First-principles data

Calculations on Cs4AgBr3 (Cmmm) with r2SCAN+rVV10 yield an energy above hull of 96 meV/atom, a cohesive energy of 2.79 eV/atom and a density of 3.79 g/cm³. Calculations on Bi4In2S9 (P-3c1, #165) with r2SCAN+rVV10 yield a mean Bader basin volume (Bi) of 22.4 Å³, a mean Bader basin volume (In) of 15.7 Å³ and a mean Bader basin volume (S) of 29.0 Å³. Calculations on Nb3Fe8Al (P3m1, #156) with r2SCAN yield a shear modulus of 86.5 GPa, a Young's modulus of 220 GPa, a Poisson ratio of 0.27, a density of 7.79 g/cm³, a hydrostatic bulk modulus of 162 GPa and a universal anisotropy index of 0.14. With PET-MAD-S 1.6 (machine-learned potential), we obtain for Ga7As3Sb4 (R3, #146) an energy of formation of -0.31 eV/atom. With r2SCAN with HSE06 band edges, we obtain for a Ca monovacancy (V(Ca)) in double perovskite Ca2ScSbO6 (remark: further charges may be stable) a transition level above valence band (+4/+2) of 0.03 eV, a transition level below conduction band (+4/+2) of 5.75 eV, a transition level above valence band (-1/-2) of 1.53 eV and a transition level below conduction band (-1/-2) of 4.25 eV. Calculations on a neutral Si monovacancy (V(Si)) in beta-cristobalite SiO2 (I-42d, #122) (O-rich limit, 24-atom supercell) with LDA yield a defect formation energy of 7.95 eV. Calculations on UAu2Sn (I4/mmm) with r2SCAN yield a largest atomic moment of 2.48 μB, a magnetisation of 0.00 T, a size of the spin polarisation at Fermi level of 0.00 % and a lead of parallel spins over the best other order of -42 meV per magnetic atom. With r2SCAN, we obtain for CaAuP (P63/mmc, #194) an energy of formation of -1.01 eV/atom. With HSE06, we obtain for Na3MoO3F3 (R3, #146) an electronic permittivity of 2.38, a refractive index of 1.54, a birefringence of 0.093, a reflectance below the gap of 0.046 and an electronic polarisability of 9.88 Å³ per formula unit. Calculations on Zr3P2 (Pnma, #62) with r2SCAN yield an absorption of a small sphere in water (400 to 700 nm) of 16 μm²/μm³ and an absorption of a small sphere in water (700 to 1350 nm) of 5.4 μm²/μm³. With r2SCAN, we obtain for Sc3Rh7P4 (C2/m, #12) a nearest neighbours (Rh–P) of 2.26 Å, a nearest neighbours (Sc–P) of 2.74 Å and a nearest neighbours (Sc–Rh) of 2.79 Å. Calculations on K4PaPu3Te8 (R-3m, #166) with r2SCAN+rVV10 yield a plasma frequency of 0.24 eV, a rms Fermi velocity of 0.29 ×10⁵ m/s, a resistivity times mean free path of 328 ×10⁻¹⁶ Ω m², a lowest plasma frequency of 0.08 eV, a highest plasma frequency of 0.29 eV and a resistivity times mean free path along best axis of 233 ×10⁻¹⁶ Ω m². With r2SCAN, we obtain for MgPdCuAu (F-43m, #216) an electrons per atom (filled shells, Pd 4d) of 9.6, a band centre from the Fermi level (filled shells, Pd 4d) of -2.88 eV, an electrons per atom (filled shells, Cu 3d) of 9.8, a band centre from the Fermi level (filled shells, Cu 3d) of -2.45 eV, an electrons per atom (filled shells, Au 5d) of 9.8 and a band centre from the Fermi level (filled shells, Au 5d) of -5.12 eV. Calculations on free holes in Zn2Si2AsP3 (C2, #5) with r2SCAN with spin–orbit coupling yield a Seebeck coefficient at 600 K (doping 1e+18 per cm³) of 597 μV/K, a Seebeck coefficient at 600 K (doping 1e+19 per cm³) of 402 μV/K, a Seebeck coefficient at 600 K (doping 1e+20 per cm³) of 229 μV/K and a Seebeck coefficient at 600 K (doping 1e+21 per cm³) of 99 μV/K. Calculations on Zn2PN3 (Cmc21, #36) (-2.4% uniaxial strain parallel to [100]) with PET-OMAD-S (machine-learned potential) yield an energy relative to the unstrained cell of 4.788 meV/atom and a uniaxial stress, positive in tension of -6.268 GPa. Calculations on MgCo4Ga5 (P4/mmm) with r2SCAN yield a shear modulus of 52.8 GPa, a Young's modulus of 139 GPa, a Poisson ratio of 0.32, a density of 7.83 g/cm³, a hydrostatic bulk modulus of 126 GPa and a universal anisotropy index of 0.41. With HSE06 with spin–orbit coupling, we obtain for Ruddlesden–Popper Cs2SnI2Cl2 a undoped conductivity over relaxation time (900 K) of 8.8e-05 ×10¹⁸ per Ω m s. Calculations on the (011) surface of BaIn2Te2S2 (Cccm, #66) (top layer Te, then S) with r2SCAN+rVV10 yield a tensile surface stress averaged over directions of 0.6 N/m. Calculations on HfIr5Al4 (P4/mmm, #123) with SevenNet-0 (machine-learned potential) yield a lowest optical phonon at the zone centre (negative if imaginary) of 35.16 cm⁻¹. With r2SCAN+rVV10, we obtain for CrAsSe4 (C2/m, #12) an elastic constant (C11) of 37.9 GPa, an elastic constant (C12) of 33.0 GPa, an elastic constant (C13) of 39.1 GPa, an elastic constant (C22) of 80.5 GPa, an elastic constant (C23) of 43.5 GPa and an elastic constant (C33) of 89.7 GPa. With r2SCAN+rVV10 with HSE06 band edges, we obtain for a Li dopant on a Ca site (Li(Ca)) in SrCa8As6 (R-3, #148) (18f lattice site located at 0.0, 0.34, 0.78) a transition level above valence band (0/-1) of 0.04 eV and a transition level below conduction band (0/-1) of 2.01 eV. Calculations on a W dopant on a Zr site (W(Zr)) (14-fold site) in Zr6IrTe2 (P31m, #157) (site fraction 1/18) with r2SCAN-L yield a density of states within about 0.4 eV of the Fermi level of 0.677 states/eV per atom. Calculations on Y8Al (I4/mmm, #139) with r2SCAN yield a field gradient Vzz (Al) of -1.10 ×10²¹ V/m², a field gradient's asymmetry (Al) of 0.01, a quadrupole coupling size (Al) of 3.91 MHz and a highest NQR line (Al) of 1.17 MHz. With SCAN+rVV10, we obtain for Mg4ZnTe5 (I-4m2) a mean electron mass of 0.20 m_e.